Simulation summary

When Sr4RhAg (space group No. 15) is calculated with PBEsol, the Debye temperature ΘD from the average sound velocity is 154.8 K.
We ran r2SCAN on Nb3Ta2W3 (space group No. 71) and found that its Debye temperature ΘD from the average sound velocity is 277.9 K.
When ordered Zn0.5Cd0.5Te (space group No. 115) is calculated with PBEsol, the Debye temperature ΘD from the average sound velocity is 187.3 K.
We ran r2SCAN on ordered Na0.5Li0.5BeAs (space group No. 164) and found that its Debye temperature ΘD from the average sound velocity is 439.3 K.
When Sc2Hf2Pd9Pt3 (space group No. 8) is calculated with PET-OMat-S (machine-learned potential), the Debye temperature ΘD from the average sound velocity is 322.8 K.
We ran HISS on Ga4NP2Sb (space group P3m1) and found that its Debye temperature ΘD from the average sound velocity is 360.0 K.
When V3In (space group No. 123) is calculated with r2SCAN, the Debye temperature ΘD from the average sound velocity is 429.0 K.
When Pt6Cu5As (space group No. 71) is calculated with PBEsol, the Debye temperature ΘD from the average sound velocity is 286.6 K.